Calculated properties

## Sc6YN7 in I4/mmm, tetragonal
DFT-HSE06 results
cell volume V (28 atoms): 331.1 Å³
volume per atom: 11.82 Å³

## ZrV2C2 in R-3m, rhombohedral
SevenNet-0 (machine-learned potential) results
unit cell volume (hexagonal axes, Z = 3): 182.2 Å³

## Cd2Al3InO8 in R-3m
DFT-r2SCAN results
conventional cell volume (hexagonal axes): 471.6 Å³
number of atoms in the cell: 42

## gray arsenic in R-3m, rhombohedral
DFT (LDA) results
unit cell volume (hexagonal axes, 6 atoms): 128.1 Å³
volume per atom: 21.34 Å³

## W2MoSe9 in Cmmm
DFT-PBEsol results
conventional cell volume: 763.0 Å³
number of atoms in the cell: 24

## Ba6Pd2HBr3 in C2/m
r²SCAN+rVV10 results
unit cell volume (Z = 2): 828.5 Å³

## Zr5Al3N in P6_3/mcm, hexagonal
DFT-r2SCAN results
cell volume: 330.7 Å³
number of formula units Z: 2

## ordered MoS1.5Se0.5 in Pmc2_1, orthorhombic
PET-OMat-S+D3(BJ) (machine-learned potential) results
volume of the unit cell (12 atoms): 216.2 Å³
volume per atom: 18.01 Å³

## PdCu3Be4 in I4/mmm, tetragonal
DFT-r2SCAN results
conventional cell volume (16 atoms): 160.3 Å³
volume per atom: 10.02 Å³

## Ta2PtAl5 in P4/mmm
r²SCAN+D3(BJ) results
unit-cell volume (Z = 1): 124.8 Å³

## Ir3PtAl4 in P4/mmm, tetragonal
DFT-r2SCAN results
unit-cell volume (Z = 1): 109.7 Å³

## C5H6Br2N2O2 in Pnma, orthorhombic
r²SCAN+rVV10 results
unit cell volume: 776.6 Å³
number of atoms in the cell: 68